Calculated properties

Compound & Symmetry & Functional & Lowest optical phonon at the zone centre (negative if imaginary) [cm⁻¹] & Mean linear thermal expansion coefficient at 300 K [10⁻⁶/K] & Thermal expansion coefficient across the c axis at 300 K [10⁻⁶/K] & Thermal expansion coefficient along the c axis at 300 K [10⁻⁶/K] & Mean Grüneisen parameter at 300 K & Heat capacity at constant pressure at 300 K [J/(mol K)] \\
\hline
MoTaW$_2$ & P4/mmm, #123 & PBEsol & 150.1 & 4.616 & 4.600 & 4.646 & 1.599 & 95.88 \\
matlockite-type BaFCl & P4/nmm & PET-OMAD-S (machine-learned potential) & 77.34 & 23.18 & 25.25 & 19.06 & 1.792 & 73.77 \\